[DFT-HSE06] PdAgSrGe2 (space group I-4m2, tetragonal): unit cell volume (Z = 2) = 207.0 Å³
[DFT-PBEsol] Sn2ScLiO6 (space group R3, rhombohedral): cell volume V (hexagonal axes) = 344.2 Å³, number of formula units Z = 3
[DFT-r2SCAN] Zr5FeAu2 (space group R-3m): volume of the conventional unit cell (hexagonal axes) = 480.2 Å³, number of formula units Z = 3
[DFT-PBEsol] CsCl-type CoZr: cell volume = 30.98 Å³, number of formula units Z = 1, volume per atom = 15.49 Å³
[DFT-r2SCAN] HfOBr2 (space group Imm2, orthorhombic): unit-cell volume = 205.6 Å³, number of formula units Z = 2, volume per atom = 25.70 Å³
[DFT-r2SCAN] Pd4V3Ta (space group Pmm2, orthorhombic): volume of the conventional unit cell (Z = 1) = 118.2 Å³, volume per atom = 14.78 Å³
[MACE-MPA-0 (machine-learned potential)] TaS (space group P63/mmc): unit cell volume = 61.92 Å³, number of formula units Z = 2
[DFT-r2SCAN] PbBi2RuO6 (space group Pmm2): cell volume (Z = 1) = 164.4 Å³
[SevenNet-0 (machine-learned potential)] InAl2Y3N6 (space group P3m1, trigonal): unit-cell volume (12 atoms) = 186.4 Å³
[PET-OMAD-S (machine-learned potential)] NaCuZrS3 (space group Cmcm): conventional cell volume = 452.8 Å³, number of atoms in the cell = 24
[r2SCAN+rVV10] NiTe3 (space group C2/m, monoclinic): unit-cell volume (Z = 6) = 595.4 Å³, volume per atom = 24.81 Å³
[PBE+D3(BJ)] MgSn5O6 (space group Pmm2): unit-cell volume = 209.0 Å³, number of atoms in the cell = 12, volume per atom = 17.41 Å³
[PET-OMAD-S (machine-learned potential)] TaNbW2S8 (space group Pm): conventional cell volume = 213.3 Å³, number of formula units Z = 1
[r2SCAN+U] Mg2FeScMo2O8 (space group Pmma): unit cell volume = 324.8 Å³, number of formula units Z = 2, volume per atom = 11.60 Å³
[r2SCAN+rVV10] 4H-SiC (space group P63mc, hexagonal): unit-cell volume (8 atoms) = 82.32 Å³
[DFT-HSE06] Al2MgSiN4 (space group Pc, monoclinic): cell volume (Z = 2) = 167.4 Å³
[DFT-r2SCAN] MgBaSi (space group P4/nmm, tetragonal): cell volume (6 atoms) = 169.9 Å³
[DFT (LDA)] ZnCd5S2Te4 (space group P3m1): unit cell volume = 342.1 Å³, number of formula units Z = 1
[WC] KRb2Cl3 (space group P-3m1, trigonal): conventional cell volume = 202.1 Å³, number of atoms in the cell = 6
[PET-OMat-S (machine-learned potential)] Sc5Sb4S (space group I4/mmm, tetragonal): volume of the conventional unit cell = 481.9 Å³, number of formula units Z = 2, volume per atom = 24.09 Å³
[DFT-PBE] AgBiO2 (space group R-3m, rhombohedral): unit-cell volume (hexagonal axes) = 227.0 Å³, number of atoms in the cell = 12
[DFT-r2SCAN] Ni6Mo6C (space group Fd-3m, cubic): unit-cell volume (104 atoms) = 1270 Å³
[DFT-r2SCAN] Hf2SiAs3 (space group P-4m2, tetragonal): cell volume = 108.6 Å³, number of formula units Z = 1
[DFT-r2SCAN] Rb(O2)2 (space group Cmce): unit cell volume = 378.4 Å³, number of atoms in the cell = 20, volume per atom = 18.92 Å³
[PET-OMAD-S (machine-learned potential)] VCaAsO6 (space group Cm, monoclinic): unit cell volume (Z = 2) = 262.2 Å³
[SevenNet-0 (machine-learned potential)] BiSr2H2 (space group I4/mmm, tetragonal) (remark: doubtful: it relaxed to a cell whose proportions differ from the given one's by over 8%): volume of the conventional unit cell (10 atoms) = 241.3 Å³
[PBE+D3(BJ)] LiAsF4 (space group C2/m, monoclinic): unit cell volume (Z = 2) = 157.6 Å³
[DFT-r2SCAN] Ba3V2O8 (space group R-3m): conventional cell volume (hexagonal axes, 39 atoms) = 619.7 Å³
[PET-OMat-S (machine-learned potential)] ZrNbTi2Ge2 (space group I4mm): unit cell volume = 208.1 Å³, number of atoms in the cell = 12
[BLYP] NiAuCu2In2 (space group P3m1): unit-cell volume (Z = 1) = 103.6 Å³
[BEEF-vdW] SiGeS3Se (space group P1): cell volume V = 182.0 Å³, number of formula units Z = 1
[DFT-PBEsol] Ni2Si (space group P-62m, hexagonal): unit-cell volume = 95.93 Å³, number of atoms in the cell = 9